Compound	Symmetry	System	Theory	Lattice constant a [Å]	Density [g/cm³]	Mean distance to the nearest neighbour [Å]	Shortest distance from Ir to its first shell of neighbours [Å]	Longest distance from Ir to its first shell of neighbours [Å]	Mean transverse strain [%]	experiment
CrIr₃	Pm-3m	-0.75% uniaxial strain along [111]	r²SCAN	3.800	19.03	2.679	2.679	2.695	0.129	unstrained CrIr3 (α', ordered Cu3Au type, Pm-3m): a = 3.801 Å